Calculated properties

formula & symmetry & case & method & remark & result \\
\hline
In$_{2}$Te$_{5}$(I) & - & valence-band holes & HSE06 with spin–orbit coupling & - & Seebeck coefficient at 900 K (doping 1e+18 per cm³) 679 μV/K; Seebeck coefficient at 900 K (doping 1e+19 per cm³) 493 μV/K; Seebeck coefficient at 900 K (doping 1e+20 per cm³) 297 μV/K; Seebeck coefficient at 900 K (doping 1e+21 per cm³) 116 μV/K \\
Co1 Ga2 Ni1 & P4/mmm, No. 123 & - & r2SCAN+rVV10 & - & energy of formation -0.28 eV/atom \\
Pt1 Sn1 Te1 & Pca2$_{1}$, No. 29 & bromine substitutional on tellurium, growth conditions most conducive to defect formation & r2SCAN with HSE06 band edges & further charges may be stable & formation energy with Fermi level in mid gap 0.72 eV \\
S1 Te1 U1 & Pnma, No. 62 & - & DFT (r2SCAN) & - & plasma frequency 0.62 eV; rms Fermi velocity 1.86 ×10⁵ m/s; resistivity times mean free path 330 ×10⁻¹⁶ Ω m²; lowest plasma frequency 0.51 eV; highest plasma frequency 0.75 eV; resistivity times mean free path along best axis 247 ×10⁻¹⁶ Ω m² \\
V(110)/orthorhombic perovskite-structured LaInO$_{3}$(100) stack & - & - & r2SCAN+rVV10 & this method failed its lab check & work of separation 3.52 J/m²; work of adhesion (at most twice the metal's surface energy) 3.52 J/m²; contact angle 78 degrees \\
Co1 H6 K1 Mg1 & P312, No. 149 & - & DFT (r2SCAN) & - & nearest neighbours (Co–H) 1.53 Å; nearest neighbours (Mg–H) 1.97 Å; nearest neighbours (K–H) 2.55 Å \\
Mg6 S5 Se1 & C2/m, No. 12 & - & DFT (r2SCAN) & - & bulk modulus 77 GPa \\
Hf2 Se6 Te1 & P-31m, No. 162 & - & PBEsol+SOC & - & hole mass (harmonic mean over directions) 0.500 m_e \\
monoclinic Pt$_{6}$Si$_{5}$(001) deposited on hexagonal Nb$_{2}$AlC(0001) & - & - & r2SCAN+rVV10 & - & work of separation 4.85 J/m²; shortest distance across 2.46 Å; contact potential 0.28 eV \\
Fe1 Sc1 Se3 & C2/m, No. 12 & - & r2SCAN+rVV10 & - & largest atomic moment 3.49 μB; magnetisation 0.00 T; lead of parallel spins over the best other order -278 meV per magnetic atom \\
Ta2VMoGa2 & P-4m2 & - & DFT (r2SCAN) & - & lowest optical phonon at the zone centre (negative if imaginary) 62.68 cm⁻¹ \\
Al9 Rh8 Ti13 & R3m, No. 160 & - & DFT (r2SCAN) & metallic, and in good metals electrons carry most of the heat & bulk over shear modulus 1.72; longitudinal sound speed 6.83 km/s; transverse sound speed 3.91 km/s; mean sound speed 4.35 km/s; Debye temperature 520 K; minimum lattice thermal conductivity 1.3 W/(m K) \\
SrCaCd2O4 & Cmmm & - & r2SCAN shifted to the HSE06 gap & - & refractive index at long wavelengths 2.11; electronic permittivity 4.45; refractive index at 589 nm 2.29; birefringence at long wavelengths 0.016; birefringence at 589 nm 0.013; onset of direct absorption at 1 per μm 2.18 eV \\
Cs1 Cu1 S1 Si1 Te2 & C222$_{1}$, No. 20 & - & DFT-PBEsol & - & energy of formation -0.47 eV/atom \\
Cu1 Mg4 Y1 & Cmmm, No. 65 & - & DFT (r2SCAN) & - & energy of formation -0.13 eV/atom \\
Hf1 O5 Y2 & Cmcm, No. 63 & selenium at an interstitial site & r2SCAN, against HSE06's band edges & - & defect's donor level, below the conduction-band bottom 3.83 eV; defect's acceptor level, above the valence-band top 3.14 eV; defect's deepest level, from the nearer band edge 2.65 eV \\